{"compound": "MgPd6Pt2", "space_group": "P42/mnm", "method": "r²SCAN", "density of states at the Fermi level [per eV per atom]": 1.10}
{"compound": "trigonal HfTaMn4", "space_group": "#164", "method": "r²SCAN", "density of states at the Fermi level [per eV per atom]": 0.63}
{"compound": "rhombohedral Pt3AlB", "space_group": "#167", "method": "r²SCAN", "density of states at the Fermi level [per eV per atom]": 0.14}
{"compound": "La11Cu4Zn9", "space_group": "Cmmm", "method": "r²SCAN", "density of states at the Fermi level [per eV per atom]": 0.82}
{"compound": "hexagonal V3Se4", "space_group": "#176", "method": "r²SCAN", "density of states at the Fermi level [per eV per atom]": 0.23}
{"compound": "tetragonal Sc5MgPd4", "space_group": "#123", "method": "r²SCAN", "density of states at the Fermi level [per eV per atom]": 0.69}
{"compound": "tetragonal Sr2Ge2Sb", "space_group": "#127", "method": "r2SCAN+rVV10", "density of states at the Fermi level [per eV per atom]": 0.25}
{"compound": "cubic ZrFe", "space_group": "#221", "method": "r²SCAN", "density of states at the Fermi level [per eV per atom]": 0.45}
{"compound": "monoclinic Bi4As3S", "space_group": "#6", "method": "r2SCAN+rVV10", "density of states at the Fermi level [per eV per atom]": 0.37}
{"compound": "MgZrTi2N", "space_group": "P4/mmm", "method": "r²SCAN", "density of states at the Fermi level [per eV per atom]": 0.66}
{"compound": "rhombohedral LiYbS2", "space_group": "#166", "method": "r²SCAN", "density of states at the Fermi level [per eV per atom]": 0.44}
{"compound": "monoclinic La3YNi2", "space_group": "#12", "method": "r²SCAN", "density of states at the Fermi level [per eV per atom]": 0.89}
{"compound": "orthorhombic LaRh2Pd3", "space_group": "#65", "method": "r²SCAN", "density of states at the Fermi level [per eV per atom]": 0.85}
{"compound": "rhombohedral Y8NSe4S3", "space_group": "#166", "method": "r²SCAN", "density of states at the Fermi level [per eV per atom]": 0.37}
{"compound": "Sr2Pt4AgIn3", "space_group": "P-4m2", "method": "r²SCAN", "density of states at the Fermi level [per eV per atom]": 0.39}
{"compound": "hexagonal Hf3Mo3As2P", "space_group": "#189", "method": "r²SCAN", "density of states at the Fermi level [per eV per atom]": 0.34}
{"compound": "monoclinic NiAuZn", "space_group": "#8", "method": "r²SCAN", "density of states at the Fermi level [per eV per atom]": 0.39}
{"compound": "monoclinic Pd4AuAs", "space_group": "#12", "method": "r²SCAN", "density of states at the Fermi level [per eV per atom]": 0.38}
{"compound": "monoclinic CaNiSi", "space_group": "#14", "method": "r²SCAN", "density of states at the Fermi level [per eV per atom]": 0.29}
{"compound": "orthorhombic Sc4NSe3", "space_group": "#65", "method": "r²SCAN", "density of states at the Fermi level [per eV per atom]": 0.43}
{"compound": "orthorhombic GdY2PtAu2In3", "space_group": "#38", "method": "r²SCAN", "density of states at the Fermi level [per eV per atom]": 0.41}
{"compound": "monoclinic La2Cu2As3O", "space_group": "#11", "method": "r²SCAN", "density of states at the Fermi level [per eV per atom]": 0.48}
{"compound": "tetragonal Mo2MnFe5B2", "space_group": "#127", "method": "r²SCAN", "density of states at the Fermi level [per eV per atom]": 0.73}
{"compound": "Ta2C", "space_group": "Pbcn", "method": "r²SCAN", "density of states at the Fermi level [per eV per atom]": 0.28}